DFT results

According to r²SCAN+rVV10 with HSE06 band edges, the AlP (110)/SiO₂ (100) [P4₁2₁2] heterojunction has a valence band offset (film relative to the substrate) of 3.17 eV and a conduction band offset (film relative to the substrate) of -2.12 eV.